Simulation summary

W18TcS35 (P3m1, trigonal) / r²SCAN+rVV10 (remark: the magnetic order is undecided) / magnetic moment 3.00 μB/formula unit
KMg5Ga3 (Cmcm, orthorhombic) / r²SCAN / magnetic moment 0.00 μB/formula unit